Al$_{4}$AgCs$_{3}$O$_{8}$ [P$\bar{1}$, no. 2] / G0W0 with spin-orbit coupling / computed E$_{g}$ 5.59 eV
NiRhIrO6 [P-31c] / r2SCAN+U / computed E$_{g}$ 0.00 eV
HfCu$_{2}$Cs$_{2}$Se$_{4}$ [P2, no. 3], C222 configuration, 100% heteroatomic pairs / DFT-r2SCAN / computed E$_{g}$ 2.12 eV
FeMnLaO$_{5}$ [Pbam, no. 55] / r2SCAN+U / computed E$_{g}$ 1.23 eV
Ga$_{2}$ZnIr$_{2}$Co$_{2}$Ru [P4mm, no. 99] / DFT-r2SCAN / computed E$_{g}$ 0.00 eV
MoMnSe$_{3}$Te [Pm, no. 6] / PBEsol+DMFT / computed E$_{g}$ 0.00 eV
Ga$_{8}$In$_{3}$Ca$_{3}$ [Immm, no. 71] / DFT-r2SCAN / computed E$_{g}$ 0.00 eV